## Si: the Si(001) surface with 1 B, 1 Cl and 2 H added, structure fd5e16
PBEsol results
total energy change from the initial state: -3.70 eV